Task: estimate the r²SCAN+U result for FrFeMo2O8 (space group P-3).
Answer: energy above hull 0.0 meV/atom, density 4.36 g/cm³ and formation energy with spin-orbit coupling -1.983 eV/atom

Q: What does r²SCAN+rVV10 give for KSn2I5 (space group I4/mcm)?
A: The energy above hull is 4 meV/atom, the cohesive energy is 2.70 eV/atom, the density is 5.02 g/cm³ and the formation energy with spin-orbit coupling is -0.796 eV/atom.

Task: estimate the r²SCAN+rVV10 result for C16H13ClO3S (space group P-1).
Answer: energy above hull 230 meV/atom, cohesive energy 5.06 eV/atom and density 1.53 g/cm³

Task: estimate the r²SCAN+U result for Np2BrCl5 (space group Pm).
Answer: energy above hull 3 meV/atom and density 5.67 g/cm³